First-principles data

Q: What does r²SCAN give for double perovskite Sr2SmSbO6?
A: The rms displacement along one axis at 298 K (Sr) is 0.087 Å, the rms displacement along one axis at 298 K (Sm) is 0.064 Å, the rms displacement along one axis at 298 K (Sb) is 0.054 Å and the rms displacement along one axis at 298 K (O) is 0.092 Å.